Simulation summary

r2SCAN gives barium antimonide (BaSb) (P-6m2) a unit cell volume (4 atoms) of 174.9 Å³ and a volume per atom of 43.71 Å³.
r2SCAN gives B1 Ba1 N2 Na1 (P4/nmm) a unit cell volume of 175.2 Å³ and a number of formula units Z of 2.